Simulation summary

1. monoclinic KLiPb2S3 [Cm]: HSE12s+SOC unit cell volume (14 atoms) 441.7 Å³
2. hexagonal ordered Mo0.75W0.25N [P-6m2]: r²SCAN volume of the unit cell 80.94 Å³, number of atoms in the cell 8
3. GaSiSb [Pmn21]: r²SCAN+rVV10 unit cell volume (12 atoms) 303.6 Å³, volume per atom 25.30 Å³
4. B2 cobalt monoaluminide: MS2 cell volume V (2 atoms) 22.62 Å³
5. orthorhombic Nb8Pt [Fmmm]: PET-OMat-S (machine-learned potential) volume of the unit cell 645.8 Å³, number of formula units Z 4
6. rhombohedral lutetium(III) sulfide [R-3]: r²SCAN unit cell volume (hexagonal axes, 30 atoms) 735.8 Å³
7. rhombohedral MgZn3O4 [R-3m]: r²SCAN unit cell volume (hexagonal axes) 230.7 Å³, number of formula units Z 3
8. La2Au4Ga3Sb [P-4m2]: r²SCAN conventional cell volume (Z = 1) 219.2 Å³
9. InAl3Sb2P2 [P3m1]: GGA-PBEsol conventional cell volume 206.6 Å³, number of formula units Z 1
10. monoclinic Y2ZrGeSe6 [P2_1/m]: r²SCAN+rVV10 cell volume V 509.2 Å³, number of atoms in the cell 20
11. α-LiFeO2-type lithium indate: PBE+D3 cell volume V (16 atoms) 179.6 Å³, volume per atom 11.23 Å³
12. hexagonal Cs2Zn3N2Se [P6/mmm]: GGA-PBE unit-cell volume (8 atoms) 246.9 Å³